Simulation summary

Hg2ZnSe2Br2 in C2, #5 was studied in r²SCAN, where its elastic shear modulus equals 7 GPa and its E equals 18 GPa. The S 2p core level of Ge4SeS3 in P-1 (reference: 2H-TaS2, in space group 194) was studied in r²SCAN, where its core-level binding energy referenced to the VBM equals 161.49 eV, its core-level shift equals 0.68 eV, its initial-state term of the binding energy shift ΔE_B equals 0.58 eV and its screening contribution to the core-level shift equals 0.10 eV.